Crystal; Symmetry; Functional; Cell volume [Å³]; Number of atoms in the cell
L12 FePd3; Pm-3m; DFT (PBEsol); 56.03; 4